Simulation summary

TaGaOCl4 (space group No. 5) by rVV10 => min. optical phonon freq. at Γ (imag. as negative) 14.93 cm⁻¹
LaPtSbO6 (space group P312), +1.6% biaxial strain in the (0001) plane, other dimensions held by PBEsol => min. optical phonon freq. at Γ (imag. as negative) 112.0 cm⁻¹, average high-frequency dielectric constant 5.072, direction-averaged n(0) 2.252, optical birefringence (extraordinary minus ordinary) -0.271
BiPO4 (space group Cmcm) by PBEsol => min. optical phonon freq. at Γ (imag. as negative) 12.01 cm⁻¹, average high-frequency dielectric constant 4.314, direction-averaged n(0) 2.077
KIrS2 (space group R3m) by PBEsol => min. optical phonon freq. at Γ (imag. as negative) 104.9 cm⁻¹
SrTiO3 (space group R-3) by PBEsol => min. optical phonon freq. at Γ (imag. as negative) 133.9 cm⁻¹, average high-frequency dielectric constant 4.682, direction-averaged n(0) 2.164, optical birefringence (extraordinary minus ordinary) -0.214 [observed: SrTiO3 (Pm-3m): electronic permittivity 6.1 (refractive index squared), refractive index 2.41 (visible light); SrTiO3 (phase not stated): size of the birefringence 0.001 (single crystal, 99% 18O-substituted, ferroelectric, approximate low-temperature maximum, zero field, rotating analyzer)]
LaFeGe3 (space group No. 107), (001)-plane biaxial strain: -1.5% by SevenNet-0 (machine-learned potential) => min. optical phonon freq. at Γ (imag. as negative) 82.23 cm⁻¹
CsAgSnCl6 (space group No. 149) by PBEsol => min. optical phonon freq. at Γ (imag. as negative) 21.17 cm⁻¹
KLiTlBi (space group No. 160) by PBEsol+D3(BJ) (remark: doubtful: it relaxed to a cell whose proportions differ from the given one's by over 8%) => min. optical phonon freq. at Γ (imag. as negative) 77.38 cm⁻¹